First-principles data

When Zn3Al12Ge in P4/mmm is calculated with DFT (r2SCAN), the second-order elastic constant C11 is 117 GPa, the second-order elastic constant C12 is 75.7 GPa, the second-order elastic constant C13 is 69.1 GPa, the second-order elastic constant C33 is 124 GPa, the second-order elastic constant C44 is 32.8 GPa and the second-order elastic constant C66 is 28.4 GPa.